Simulation summary

Bi2O2Se (bismuth oxyselenide) (C2/c) by MACE-MPA-0 (machine-learned potential) => conventional cell volume (Z = 4) 409.5 Å³, volume per atom 20.48 Å³